DFT results

With r²SCAN, we obtain for CdGaPS [No. 160] an energy above hull of 39 meV/atom, a cohesive energy of 3.19 eV/atom and a density of 4.52 g/cm³.

Calculations on AuPd₆Sb [No. 187] with r²SCAN yield a calculated band gap with spin-orbit coupling of 0.00 eV.

Calculations on a Be-for-Si substitution (Be_Si) in α-quartz O₂Si (1 out of 9) with GGA-PBEsol yield a net spin moment of the cell of 2 μB and a largest spin moment on one atom of 0.362 μB.

With r²SCAN+rVV10, we obtain for Na2CeSc2Se6 [C2/m] a mean Bader basin volume (Na) of 9.5 Å³, a mean Bader basin volume (Ce) of 19.0 Å³, a mean Bader basin volume (Sc) of 10.8 Å³ and a mean Bader basin volume (Se) of 36.8 Å³.

Calculations on amorphous Hf₂₉.₉Y₄.₁O₆₆ with r²SCAN+rVV10 (remark: a learned potential made the glass) yield a density of 8.997 g/cm³, a Young's modulus of 146.780 GPa, a mean coordination of the cations of 6.451, a mean bond length of 2.129 Å and a formation energy of -3.749 eV/atom.

With r²SCAN+rVV10 and r²SCAN, we obtain for C₁₀H₈ClCuN₂S [No. 2] a strongest infrared line of 1479 cm-1, a strongest infrared line's intensity of 261 km/mol, a total infrared intensity of 2749 km/mol and a highest polar longitudinal frequency of 3227 cm-1.

Calculations on CuPRb₂ [No. 63] with r²SCAN+rVV10 shifted to the HSE06 gap yield a calculated onset above band gap of 0.51 eV, an onset of direct absorption at 10 per μm of 2.70 eV, a direct absorption at 589 nm of 0.61 per μm and an efficiency of an ideal solar cell 0.5 μm thick by direct absorption of 16.8 %.

With r²SCAN+rVV10, we obtain for the 119Sn Mössbauer spectrum of Pb3SnTe4 [P4/mmm] an isomer shift against CaSnO3 or SnO2 (Sn) of 3.57 mm/s, a quadrupole splitting (Sn) of 0.02 mm/s, a field gradient Vzz (Sn) of -0.25 ×10²¹ V/m² and a field gradient's asymmetry (Sn) of 0.00.